r2SCAN+rVV10 run on CrSb2S6 in C2/m finished: heat capacity Cv at 50 K = 45.0 J/(mol K), heat capacity Cv at 100 K = 115.2 J/(mol K), heat capacity Cv at 200 K = 182.7 J/(mol K), heat capacity Cv at 298 K = 204.3 J/(mol K), heat capacity Cv at 600 K = 218.7 J/(mol K), heat capacity Cv at 1000 K = 222.3 J/(mol K)
DFT (r2SCAN) run on AgMnSnS4 in Imma finished: heat capacity Cv at 50 K = 45.5 J/(mol K), heat capacity Cv at 100 K = 96.6 J/(mol K), heat capacity Cv at 200 K = 144.9 J/(mol K), heat capacity Cv at 298 K = 159.6 J/(mol K), heat capacity Cv at 600 K = 170.8 J/(mol K), heat capacity Cv at 1000 K = 172.9 J/(mol K)
DFT (r2SCAN) run on β-FeP4 in C2/c finished: heat capacity Cv at 50 K = 5.0 J/(mol K), heat capacity Cv at 100 K = 30.0 J/(mol K), heat capacity Cv at 200 K = 77.5 J/(mol K), heat capacity Cv at 298 K = 99.0 J/(mol K), heat capacity Cv at 600 K = 117.5 J/(mol K), heat capacity Cv at 1000 K = 122.0 J/(mol K)
DFT (r2SCAN) run on ZnSnAsP in I2_12_12_1 finished: heat capacity Cv at 50 K = 28.4 J/(mol K), heat capacity Cv at 100 K = 57.6 J/(mol K), heat capacity Cv at 200 K = 84.0 J/(mol K), heat capacity Cv at 298 K = 92.0 J/(mol K), heat capacity Cv at 600 K = 97.6 J/(mol K), heat capacity Cv at 1000 K = 99.2 J/(mol K)